DFT results

Within DFT-HSE06, AgScP2S6 (P-31c, #163) is found to have a calculated Eg of 2.96 eV.
GaAl4P2As3 (I-4m2, #119) (+1.5% uniaxial deformation along [110]) was studied in DFT-PBEsol, where its calculated minimum vertical band gap equals 1.365 eV.
Within DFT-r2SCAN, Ta2ON2 (R-3m, #166) (remark: the magnetic order is undecided) is found to have a maximum local magnetic moment of 0.08 Bohr magnetons, a μ0M of 0.03 T, a magnitude of the spin polarisation P at the Fermi energy of 15 % and a magnetic energy difference ΔE = E_other − EFM (lowest-energy other order) of 1 meV per magnetic atom.
Within DFT-r2SCAN, Rh2WO6 (P-31m, #162) (temperature: 300) is found to have a lattice thermal conductivity along the c axis at room temperature (BTE, r2SCAN) of 27.86 W/(m·K).
Within SevenNet-0 (machine-learned potential), PbZrN2 (R-3m, #166) (remark: without LO-TO splitting) is found to have a highest-frequency Γ mode without LO–TO splitting of 516 cm-1.
Fr8CmO6 (P-1, #2) was studied in r2SCAN+rVV10, where its shortest Cm–O bond length equals 2.13 Å and its shortest Fr–O distance equals 2.66 Å.
Within DFT-r2SCAN, InNb3O9 (Pmc21) is found to have a volume of 12.8 A^3/atom.
Within the study of a defect (r2SCAN, against HSE06's band edges, with one trapped carrier's self-interaction removed), the Cu_i defect in AlSi4C4N (Pmc21, #26) is found to have a formation energy of the defect with the Fermi level at mid-gap, under growth conditions that favour it of 5.22 eV and a mid-gap formation enthalpy ΔHf of the Cu interstitial (Δμ_Cu = 0 relative to the element) of 5.22 eV.